According to DFT (r2SCAN), the (10-1) surface of La2ScRhO6 (space group P21/c) (ending in 2 O over O) has a calculated surface band gap of 1.04 eV.
At the DFT (r2SCAN) level, the (101) surface of CuTaS3 (space group Pnma) (ending in Cu over S) shows a calculated surface band gap of 0.28 eV.
At the DFT (r2SCAN) level, the (111) surface of low-temperature monoclinic BaBiO3 (space group P2_1/c, No. 14) (top layer 2 O, then 2 O and O) shows a calculated surface band gap of 0.31 eV.
At the DFT (r2SCAN) level, the (011) surface of ziesite (Cu2V2O7) (top layer O, then O and 3 O) shows a calculated surface band gap of 1.04 eV.
According to DFT (r2SCAN), the (001) surface of AgCuPO4 (space group Pbca) (ending in Ag over O) has a calculated surface band gap of 1.23 eV.
At the r2SCAN+rVV10 level, the (10-110) surface of TlErS2 (space group R-3m) (ending in S over TlEr) (remark: 4f levels left out) shows a calculated surface band gap of 1.59 eV.
At the r2SCAN+U level, the (110) surface of CrTiMoO6 (space group P4_2nm, No. 102) (top layer 3 O, then Cr2Ti2Mo2O6) shows a calculated surface band gap of 0.75 eV.
At the DFT (r2SCAN) level, the (100) surface of BaTi2O5 (space group Pnma, No. 62) (top layer Ba, then O and O) shows a calculated surface band gap of 3.17 eV.
According to DFT (r2SCAN), the (10-10) surface of NaNbS2 (space group P63/mmc) (ending in half a plane of NaNb over S) has a calculated surface band gap of 0.00 eV.